A hydrogen interstitial (Hᵢ) in Zn₂Sn₂As₃N (space group C2, monoclinic) was studied in r²SCAN with HSE06 band edges, where its (0/+1) level relative to the valence band maximum equals 0.28 eV and its (0/+1) level's depth below the conduction band minimum equals 0.00 eV.
Ba₃SrMo₄O₁₆ (space group P1, triclinic) was studied in DFT-r2SCAN, where its Mo–O nearest-neighbor distance equals 1.77 angstrom, its Sr–O nearest-neighbor distance equals 2.62 angstrom and its Ba–O nearest-neighbor distance equals 2.71 angstrom.
Sr₅Al₅Sb (space group P6̄m2, hexagonal) was studied in DFT-r2SCAN, where its theoretical band gap including spin-orbit coupling equals 0.00 eV.
neodymium oxyhydride (NdHO) (space group P4/nmm, tetragonal) was studied in DFT-r2SCAN (remark: 4f levels left out), where its pressure derivative of the band gap equals -5.8 meV/GPa, its theoretical derivative of the band gap with respect to ln V equals 0.66 eV, its theoretical change in the smallest direct energy gap per unit volumetric strain equals -0.16 eV and its bulk modulus under hydrostatic loading equals 113 GPa.
Within DFT-r2SCAN, MgCr3Te6 (space group P-31m) is found to have a ΔEf of -0.46 eV per atom.
InAlAs2 (space group R3m) was studied in HSE06 with spin–orbit coupling, where its intrinsic Seebeck coefficient at 900 K equals -470 μV/K.
benitoite-type KCaP₃O₉ was studied in DFT-HSE06, where its theoretical band gap equals 7.04 eV.
YHfIr (space group Pnma, orthorhombic) was studied in DFT-r2SCAN, where its interband contribution to ε2 at 3 eV equals 14 and its interband contribution to ε2 at 5 eV equals 12.
CaMn₂O₄ (space group Pbcm, orthorhombic) was studied in optB88-vdW, where its theoretical min. direct gap equals 1.49 eV.
The (010) surface of NiMnIn2O6 (space group P21/c) (ending in O over O and InO, from the bulk band edges) was studied in r²SCAN+U, where its CBM depth below vacuum equals 4.73 eV.
Within SG4, InAl₃P₂SbAs (space group Amm2, orthorhombic) (at 4.5 GPa) is found to have an atomic volume of 22.7 A^3/atom.
Within r²SCAN+rVV10, Ba₂TiSeS₃ (space group Immm, orthorhombic) is found to have an elastic tensor component C44 of 23.9 GPa, an elastic tensor component C55 of 22.9 GPa and an elastic tensor component C66 of 30.0 GPa.
Pa-3 PtAs2(100) on Fm-3m RbF(100) was studied in r²SCAN+rVV10 with HSE06 band edges, where its band offset VBM(PtAs₂) − VBM(RbF) equals 2.49 eV.
Within r²SCAN+rVV10, UCl₃F (space group C2/m, monoclinic) is found to have a net magnetization of 0.20 T.
Within DFT-r2SCAN, PdCrO₄ (space group C2/c, monoclinic) is found to have a ΔEf of -1.31 eV per atom.
HgCd₄SeTe₄ (space group R3m, rhombohedral) (+0.75% biaxial strain in the (0001) plane) was studied in DFT-r2SCAN, where its strain along the (0001) plane normal equals -0.614 %.